Simulation summary

Compound  Symmetry  Method  Sliding energy barrier [meV Å⁻²]  Interlayer slip barrier (harder-to-shear interface if there are two) [meV Å⁻²]
SiS2  P21/c  r2SCAN+D4  1.75  1.75